Calculations on Li3Ti8Co3Ni6Sn8 in R3m (temperature: 600, bands: hse06, doping: 21) with Boltzmann transport in two models of scattering (r2SCAN's bands fitted to HSE06's, with spin-orbit coupling) yield a two-signed Seebeck coefficient S (T = 600 K) of -201 μV/K.